First-principles data

At the PBEsol+DMFT at 600 K with a fixed double counting level, the Li-Ir-Sn compound LiIrSn4 (I4/mcm, no. 140) shows a magnetic-ion character at the poorer band edge in DMFT, set to 0 if gapless or if a wide band determines the gap of 0.00 % and an electronic heat capacity coefficient by DMFT of 3.90 mJ/(mol K²).

According to r2SCAN, MgCr4Se8 (F-43m) has a S_vib(50 K) of 49 J/(mol K), a S_vib(100 K) of 153 J/(mol K), a S_vib(200 K) of 326 J/(mol K), a S_vib(298 K) of 445 J/(mol K), a S_vib(600 K) of 664 J/(mol K) and a S_vib(1000 K) of 828 J/(mol K).

At the PBEsol+DMFT level, C49 titanium disilicide (TiSi2) (Cmcm, no. 63) (+2% biaxial strain parallel to (100)) shows a Sommerfeld constant of 1.920 mJ/(mol K²). In the lab, unstrained TiSi2 (face-centred orthorhombic, Fddd) shows a Sommerfeld coefficient of 3.36 mJ/(mol K²) (single crystal, low-temperature heat capacity).

According to PBEsol+DMFT, the Gd-Pd-In compound Gd2Pd6In (P-3m1, no. 164) has a Sommerfeld constant of 6.795 mJ/(mol K²).

According to r2SCAN+rVV10, AgCuSb2Se4 (C2) has a S_vib(50 K) of 70.4 J/(mol K), a S_vib(100 K) of 160.0 J/(mol K), a S_vib(200 K) of 281.6 J/(mol K), a S_vib(298 K) of 357.6 J/(mol K), a S_vib(600 K) of 494.4 J/(mol K) and a S_vib(1000 K) of 596.0 J/(mol K).

According to r2SCAN, Cr2Ni9Pd (P4/mmm) has a distance to the convex hull of 65 meV per atom, a cohesive energy of 4.37 eV/atom, a DOS at EF of 1.01 per eV per atom, a bare linear specific-heat coefficient γb of 28.6 mJ/(mol K²) and a mass density of 9.03 g/cm³.

At the r2SCAN level, triclinic rubidium niobate (RbNbO3) shows a CV at 50 K of 27.5 J/(mol K), a CV at 100 K of 53.0 J/(mol K), a CV at 200 K of 83.0 J/(mol K), a CV at 298 K of 99.0 J/(mol K), a CV at 600 K of 116.0 J/(mol K) and a CV at 1000 K of 121.5 J/(mol K).

According to r2SCAN, ScNiCuSn (F-43m) has a distance to the convex hull of 59 meV per atom, a cohesive energy of 4.41 eV/atom, a DOS at EF of 0.38 per eV per atom, a bare linear specific-heat coefficient γb of 3.56 mJ/(mol K²), a mass density of 7.66 g/cm³ and a formation enthalpy with spin-orbit coupling of -0.450 eV/atom.

According to r2SCAN, the copper telluride Cu5Te6 (C2/m, no. 12) has a distance to the convex hull of 105 meV per atom, a cohesive energy of 2.99 eV/atom, a DOS at EF of 0.53 per eV per atom, a bare linear specific-heat coefficient γb of 13.8 mJ/(mol K²), a mass density of 7.34 g/cm³ and a formation enthalpy with spin-orbit coupling of 0.019 eV/atom.

According to PET-MAD, harmonic, at constant volume, on a structure that the potential relaxed and DFT didn't, palladium(II) selenide (PdSe) (R-3m, no. 166) has a MLIP harmonic CV(298 K) of 47.8 J/(mol K).

According to r2SCAN, the cobalt platinum sulfide Co2PtS4 (Fd-3m, no. 227) has a S_vib(50 K) of 12.6 J/(mol K), a S_vib(100 K) of 44.1 J/(mol K), a S_vib(200 K) of 115.5 J/(mol K), a S_vib(298 K) of 172.9 J/(mol K), a S_vib(600 K) of 285.6 J/(mol K) and a S_vib(1000 K) of 373.1 J/(mol K).

At the r2SCAN+rVV10 level, La2SbN (P4/nmm) shows a distance to the convex hull of 0.0 meV per atom, a cohesive energy of 5.62 eV/atom, a DOS at EF of 0.05 per eV per atom, a bare linear specific-heat coefficient γb of 0.48 mJ/(mol K²), a mass density of 6.40 g/cm³ and a formation enthalpy with spin-orbit coupling of -1.611 eV/atom.

According to PBEsol+DMFT, Fe5SbAs3 (Imm2, no. 44) has a Sommerfeld constant of 91.26 mJ/(mol K²).

According to r2SCAN, Sr3RuO6 (R-3) has a CV at 50 K of 38 J/(mol K), a CV at 100 K of 96 J/(mol K), a CV at 200 K of 172 J/(mol K), a CV at 298 K of 206 J/(mol K), a CV at 600 K of 237 J/(mol K) and a CV at 1000 K of 245 J/(mol K).

According to r2SCAN, the Pt-Ga-Sn compound Pt12GaSn3 (P4/mmm, no. 123) has a distance to the convex hull of 0.0 meV per atom, a cohesive energy of 5.46 eV/atom, a DOS at EF of 0.35 per eV per atom, a bare linear specific-heat coefficient γb of 13.1 mJ/(mol K²), a mass density of 17.99 g/cm³ and a formation enthalpy with spin-orbit coupling of -0.376 eV/atom.

At the r2SCAN+rVV10, harmonic, at constant volume level, Ga2CuAgTe2S2 (C2, no. 5) shows a r²SCAN-calculated harmonic lattice heat capacity Cv at 298 K of 187.2 J/(mol K).

According to r2SCAN, tau-Ni23B6 has a distance to the convex hull of 29 meV per atom, a cohesive energy of 5.14 eV/atom, a DOS at EF of 0.74 per eV per atom, a bare linear specific-heat coefficient γb of 50.5 mJ/(mol K²) and a mass density of 8.51 g/cm³.

At the r2SCAN+rVV10 level, amorphous B2O3–MgO–Al2O3–SiO2 (45.6 mol% B2O3, 30.4 mol% MgO, 14.4 mol% Al2O3, 9.6 mol% SiO2) (remark: a learned potential made the glass) shows a lattice vibrational entropy at room temperature of 1.61 k_B per atom and a zero-point energy of 112 meV per atom.

According to r2SCAN, harmonic, Co2HfGe (Fm-3m) has an edge wavenumber ratio ν_high/ν_low for the first gap in the r2SCAN lattice vibration spectrum (1 in the absence of a gap) of 1, a ZPVE (r²SCAN) of 32.6 meV per atom and a vibrational contribution to the entropy at 298 K using the r²SCAN functional of 124.0 J/(mol K).

At the r2SCAN level, amorphous Co65B35 (remark: a learned potential made the glass) shows a lattice vibrational entropy at room temperature of 2.59 k_B per atom and a zero-point energy of 59.2 meV per atom.

According to r2SCAN, Sm2Tl (Pmmn) (remark: 4f levels left out) has a DOS at EF of 0.46 per eV per atom, a bare linear specific-heat coefficient γb of 3.27 mJ/(mol K²), a mass density of 9.40 g/cm³, a total magnetization excluding 4f moments of 0.95 μB per formula unit and a Fermi-level density of states g(EF) in the presence of SOC of 0.51 per eV per atom.

At the PET-OMAD-S (machine-learned potential) level, A15 PtMo3 shows a softest optical mode frequency at q = 0 (negative if unstable) of 89.12 cm⁻¹, a coefficient of linear expansion at room temperature averaged over the three principal axes of 7.276 ppm/°C, a Grüneisen coefficient at a temperature of 300 K of 2.272, a heat capacity Cp at room temperature of 95.96 J/(mol K) and an entropy at 298.15 K of 134.72 J/(mol K).

At the r2SCAN level, the lutetium manganese silicide LuMnSi (Pnma, no. 62) shows a distance to the convex hull of 0.0 meV per atom, a cohesive energy of 4.73 eV/atom, a DOS at EF of 0.69 per eV per atom, a bare linear specific-heat coefficient γb of 4.86 mJ/(mol K²) and a mass density of 8.00 g/cm³.

According to PBEsol+DMFT, the strontium ruthenium aluminum selenide Sr2RuAlSe6 (Fm-3m, no. 225) has a Sommerfeld constant of 45.58 mJ/(mol K²).

At the r2SCAN level, the cobalt rhodium germanide CoRhGe (P4/nmm, no. 129) shows a distance to the convex hull of 104 meV per atom, a cohesive energy of 4.95 eV/atom, a DOS at EF of 0.34 per eV per atom, a bare linear specific-heat coefficient γb of 2.43 mJ/(mol K²) and a mass density of 9.77 g/cm³.

At the r2SCAN level, the scandium nickel arsenide Sc3Ni4As4 (Immm, no. 71) shows a distance to the convex hull of 16 meV per atom, a cohesive energy of 4.78 eV/atom, a DOS at EF of 0.36 per eV per atom, a bare linear specific-heat coefficient γb of 9.5 mJ/(mol K²) and a mass density of 6.81 g/cm³.

According to PBEsol+DMFT, the Ni-Sn compound NiSn3 (P6_3/m, no. 176) has a Sommerfeld constant of 3.820 mJ/(mol K²).

According to PBEsol+DMFT, Rh2YB2C (I4/mmm, no. 139) has a Sommerfeld constant of 4.638 mJ/(mol K²).

According to r2SCAN, the Ca-La-Co compound CaLa4Co2 (P-1, no. 2) has a distance to the convex hull of 108 meV per atom, a cohesive energy of 3.84 eV/atom, a DOS at EF of 0.79 per eV per atom, a bare linear specific-heat coefficient γb of 13.02 mJ/(mol K²) and a mass density of 5.14 g/cm³.

According to r2SCAN, the Mg-Pd compound MgPd2 (Pnma, no. 62) has a CV at 50 K of 22.8 J/(mol K), a CV at 100 K of 47.7 J/(mol K), a CV at 200 K of 65.4 J/(mol K), a CV at 298 K of 70.2 J/(mol K), a CV at 600 K of 73.5 J/(mol K) and a CV at 1000 K of 74.4 J/(mol K).

At the r2SCAN level, the vanadium oxide V4O9 (Pnma, no. 62) shows a distance to the convex hull of 7 meV per atom, a cohesive energy of 5.96 eV/atom, a DOS at EF of 0.11 per eV per atom, a bare linear specific-heat coefficient γb of 3.4 mJ/(mol K²) and a mass density of 3.85 g/cm³. Experiment gives V4O9 (Pnma) a density of 3.77 g/cm³ (orthorhombic, X-ray density).

At the r2SCAN level, the Mg-Pt-Zn compound MgPtZn2 (I4/mmm, no. 139) shows a distance to the convex hull of 4 meV per atom, a cohesive energy of 3.13 eV/atom, a DOS at EF of 0.22 per eV per atom, a bare linear specific-heat coefficient γb of 2.04 mJ/(mol K²), a mass density of 9.90 g/cm³ and a formation enthalpy with spin-orbit coupling of -0.529 eV/atom.